Simulation summary

Within r²SCAN+rVV10, trigonal Th2PaAuAs2 (space group P-3m1, #164) is found to have a unit cell volume (6 atoms) of 158.3 Å³. Within r²SCAN, tetragonal Sc2Rh5CuB2 (space group I4/mmm, #139) is found to have a unit cell volume (20 atoms) of 270.8 Å³. fluorite-type MgH2 was studied in rVV10, where its unit cell volume (Z = 4) equals 107.2 Å³. Within GGA-PBEsol, L21 MnCo2Ge is found to have a unit cell volume (Z = 4) of 180.7 Å³ and a volume per atom of 11.29 Å³. rhombohedral InBiTe2 (space group R-3m, #166) was studied in GGA-PBEsol, where its unit cell volume (hexagonal axes) equals 382.9 Å³, its number of atoms in the cell equals 12 and its volume per atom equals 31.91 Å³. Within PET-OMat-S (machine-learned potential), Sr2Ir3Au (space group R-3m) is found to have a unit cell volume (hexagonal axes, 18 atoms) of 360.0 Å³. orthorhombic Li2PbGeSe2S2 (space group Fmm2, #42) was studied in HSE, where its unit cell volume (Z = 4) equals 713.9 Å³ and its volume per atom equals 22.31 Å³. tetragonal YZrPt6 (space group P4/mmm, #123) was studied in r²SCAN, where its unit cell volume (Z = 1) equals 133.7 Å³ and its volume per atom equals 16.71 Å³. cubic Cd4Se3S (space group P-43m, #215) was studied in GGA-PBEsol, where its unit cell volume equals 218.7 Å³ and its number of atoms in the cell equals 8. A15 V3Au was studied in r²SCAN, where its unit cell volume (Z = 2) equals 113.4 Å³. Within r²SCAN, K2La2USe5 (space group R-3m) is found to have a unit cell volume (hexagonal axes, Z = 3) of 928.2 Å³. Within GGA-PBEsol, Sc4C3 (space group I-43d) is found to have a unit cell volume (Z = 4) of 362.8 Å³ and a volume per atom of 12.96 Å³. rhombohedral SrCu2Al (space group R-3m, #166) was studied in vdW-DF2, where its unit cell volume (hexagonal axes, Z = 3) equals 272.5 Å³. Within MACE-MPA-0 (machine-learned potential), rhombohedral Li2NbBiO6 (space group R3, #146) is found to have a unit cell volume (hexagonal axes, 30 atoms) of 373.3 Å³ and a volume per atom of 12.44 Å³. Within HSE, α-Zn2V2O7 is found to have a unit cell volume of 591.8 Å³ and a number of formula units Z of 4. Within DFT-LDA, hexagonal IrCo6Pt (space group P-6m2, #187) is found to have a unit cell volume (Z = 1) of 88.97 Å³ and a volume per atom of 11.12 Å³. Within MACE-MPA-0 (machine-learned potential), orthorhombic Y5ScIr3Pd3 (space group Imm2, #44) is found to have a unit cell volume of 488.3 Å³, a number of atoms in the cell of 24 and a volume per atom of 20.35 Å³. monoclinic TaAg (space group C2/m, #12) was studied in vdW-DF-cx, where its unit cell volume (4 atoms) equals 67.83 Å³. orthorhombic CaCuScTe3 (space group Cmcm, #63) was studied in r²SCAN+rVV10, where its unit cell volume equals 629.0 Å³ and its number of atoms in the cell equals 24. Within r²SCAN+rVV10, tetragonal Al2InGa (space group P4/mmm, #123) is found to have a unit cell volume of 74.74 Å³, a number of formula units Z of 1 and a volume per atom of 18.69 Å³. hexagonal Mo4GaC2P (space group P-6m2, #187) was studied in PET-OMat-S (machine-learned potential), where its unit cell volume (8 atoms) equals 104.8 Å³ and its volume per atom equals 13.10 Å³. Within HSE, monoclinic Al5Ga3Sb4As4 (space group Cm, #8) is found to have a unit cell volume of 850.8 Å³ and a number of atoms in the cell of 32. Within ADP (force field), Ni (space group Fm-3m) is found to have a unit cell volume (4 atoms) of 43.61 Å³ and a volume per atom of 10.90 Å³. Within MACE-MPA-0 (machine-learned potential), tetragonal Zr4CdAg (space group P4/mmm, #123) is found to have a unit cell volume (Z = 1) of 132.1 Å³.